First-principles data

formula & space group & case & functional & remark & result \\
\hline
orthorhombic MoCr₂Si₆ & C222 & hole-type charge carriers & r2SCAN with spin–orbit coupling & The undoped crystal's own electrons and holes change the coefficient by 10 μV/K or more up to 10¹⁹ per cm³ at 600 K and up to 10²⁰ at 900 K, and the second set's often at heavier doping and lower temperature too. Those values hang on the gap, and on giving electrons and holes the same relaxation time. HSE06 gives these bands a gap of 1.10 eV & highest power factor over relaxation time (300 K) 12 ×10¹⁰ W/(m K² s); highest power factor over relaxation time (600 K) 38 ×10¹⁰ W/(m K² s); highest power factor over relaxation time (900 K) 60 ×10¹⁰ W/(m K² s) \\
orthorhombic YMg₂Au & Cmcm & - & r2SCAN meta-GGA & - & width of hyperbolic range 0.00 eV; mean interband ε2 from 800 to 2500 nm 38 \\
cubic Sc₆Cu₇Zn₁₆ & Fm-3m & - & r2SCAN meta-GGA & - & unscreened plasma energy of free electrons 2.48 eV; lowest plasmon 13.10 eV; plasmonic quality −ε1/ε2 at 633 nm 0.42; sunlight absorbed by an opaque piece 34 %; daylight through a 10 nm film 30 %; mean interband ε2 from 800 to 2500 nm 64 \\
orthorhombic Fe₅Pt₄Pd & Pmmm & at 8 GPa & DFT (PBEsol) & - & density of states within about 0.2 eV of the Fermi level 0.631 states/eV per atom; spin polarisation near the Fermi level -34.42 %; largest spin moment on one atom 2.825 μB \\
non-crystalline Fe-P-Nb (17 at.% P and 12 at.% Nb, balance Fe) & - & - & r2SCAN meta-GGA & a learned potential made the glass & density 7.38 g/cm³ \\
orthorhombic InGa₂N₃ & Cmc2₁ & Mg_In & DD-RSH-CAM & - & transition level above valence band (0/-1) 0.09 eV; transition level below conduction band (0/-1) 2.34 eV \\
triclinic Mn₃Si₄O₁₂ & P-1 & - & r2SCAN+U+rVV10 & - & energy of formation -2.7 eV/atom \\
Mg2VBr6 & P-31m & - & r2SCAN+U+rVV10 & - & distance to the next valence band of its spin 0.00 eV \\
I-42d MgGeAs2(110) on Cmcm TlI(111) & - & - & r2SCAN+rVV10 with HSE06 band edges & - & valence offset (film less substrate) 0.98 eV \\
rhombohedral CaSn(H₂PO₂)₆ & R-3 & - & HSE06 hybrid DFT & - & calculated band gap 6.1 eV \\
α-quartz SiO₂ & P3₂21 & Naᵢ & HSE06 hybrid DFT & shallow levels aren't counted & highest stable charge 1 e \\
C18H14Te & C2/c & - & r2SCAN+rVV10 & - & volume 10 Å³/atom \\
trigonal Ag₂InGaO₄ & P-3m1 & Ag_In & HSE06 hybrid DFT & - & transition level above valence band (+1/0) 0.09 eV; transition level below conduction band (+1/0) 1.66 eV; transition level above valence band (0/-1) 1.22 eV; transition level below conduction band (0/-1) 0.53 eV \\
orthorhombic CsTbBeSe₃ & Cmcm & - & r2SCAN+rVV10 & 4f levels left out & energy above hull 22 meV/atom; density 5.19 g/cm³ \\
Heusler Co₂FeSn & - & - & r2SCAN meta-GGA & - & shear modulus 85 GPa; Young's modulus 221 GPa \\
orthorhombic SrBr₂ & Pnma & hole-type charge carriers & HSE06 with spin–orbit coupling & - & Seebeck coefficient at 300 K (doping 1e+18 per cm³) 624 μV/K; Seebeck coefficient at 300 K (doping 1e+19 per cm³) 428 μV/K; Seebeck coefficient at 300 K (doping 1e+20 per cm³) 248 μV/K; Seebeck coefficient at 300 K (doping 1e+21 per cm³) 102 μV/K \\